When Cs₂CoO₃ (010) in Cmce, #64 (top layer Cs, then O, from the bulk band edges) is calculated with r²SCAN+U, the surface ionization energy is 3.4 eV.
When LiO₃ (110) in Imm2, #44 (top layer O, then LiO, from the bulk band edges) is calculated with DFT-HSE06, the surface ionization energy is 7.5 eV.
We ran PBEsol+D3(BJ) on ordered AlP₀.₅As₀.₅ (100) in Pmn2₁, #31 (3.9 Å film) and found that its surface ionization energy is 5.7 eV.
We ran DFT-r2SCAN on the (001) surface of HgP2 in P43212 (19.6 Å film) and found that its surface ionization energy is 4.9 eV.